Cr3Si-type V3Pt, biaxially strained by -1% in the (001) plane / MEAM (force field) / total energy per atom referenced to zero strain 2.859 meV/atom / ⟨σ∥⟩ (tension positive) -3.320 GPa